r2SCAN meta-GGA gives tetragonal ScNi4P2 (space group P42/mnm, #136) a bare Drude plasma energy of 2.92 eV, a smallest principal value of unscreened ħω_p of 2.68 eV, a lowest plasmon excitation energy of 19.49 eV, a localized surface plasmon resonance quality factor −ε1/ε2 at 633 nm of 0.36, a solar absorptance αs (opaque) of 42 % and a VLT (10 nm film) of 38 %.
r2SCAN meta-GGA predicts that orthorhombic Ta2FeB2 (space group Cmmm, #65) has a bare Drude plasma energy of 2.44 eV, a smallest principal value of unscreened ħω_p of 2.18 eV, a lowest plasmon excitation energy of 22.63 eV, a solar absorptance αs (opaque) of 44 %, a VLT (10 nm film) of 22 % and a width of the hyperbolic frequency range of 0.00 eV.
r2SCAN meta-GGA predicts that orthorhombic TiTaP (space group Pnma, #62) has a bare Drude plasma energy of 3.13 eV, a smallest principal value of unscreened ħω_p of 2.81 eV, a lowest plasmon excitation energy of 21.00 eV, a solar absorptance αs (opaque) of 43 %, a VLT (10 nm film) of 19 % and a width of the hyperbolic frequency range of 0.00 eV.
r2SCAN meta-GGA predicts that trigonal Ti3InCN (space group P-3m1, #164) has a bare Drude plasma energy of 2.51 eV, a smallest principal value of unscreened ħω_p of 1.33 eV, a lowest plasmon excitation energy of 14.34 eV, a solar absorptance αs (opaque) of 45 %, a VLT (10 nm film) of 23 % and a width of the hyperbolic frequency range of 0.00 eV.
r2SCAN meta-GGA gives orthorhombic NiPt3 (space group Cmmm, #65) a bare Drude plasma energy of 6.97 eV, a smallest principal value of unscreened ħω_p of 6.55 eV, a localized surface plasmon resonance quality factor −ε1/ε2 at 633 nm of 0.91, a solar absorptance αs (opaque) of 23 %, a VLT (10 nm film) of 19 % and a width of the hyperbolic frequency range of 0.00 eV.
r2SCAN meta-GGA gives monoclinic Mg4Pt2Ag3 (space group C2/m, #12) a bare Drude plasma energy of 6.71 eV, a smallest principal value of unscreened ħω_p of 6.50 eV, a localized surface plasmon resonance quality factor −ε1/ε2 at 633 nm of 2.2, a solar absorptance αs (opaque) of 21 %, a VLT (10 nm film) of 45 % and a width of the hyperbolic frequency range of 0.00 eV.
r2SCAN meta-GGA gives tetragonal Y3PdCu2 (space group P4/mmm, #123) a bare Drude plasma energy of 4.93 eV, a smallest principal value of unscreened ħω_p of 4.20 eV, a lowest plasmon excitation energy of 11.79 eV, a localized surface plasmon resonance quality factor −ε1/ε2 at 633 nm of 0.62, a solar absorptance αs (opaque) of 39 % and a VLT (10 nm film) of 52 %.
r2SCAN meta-GGA gives CrCoIr6 (space group P-6m2) a bare Drude plasma energy of 5.82 eV, a smallest principal value of unscreened ħω_p of 5.70 eV, a solar absorptance αs (opaque) of 32 %, a VLT (10 nm film) of 9 %, a width of the hyperbolic frequency range of 0.00 eV and an absorptive part ε2 of the interband dielectric function averaged from 800 to 2500 nm of 51.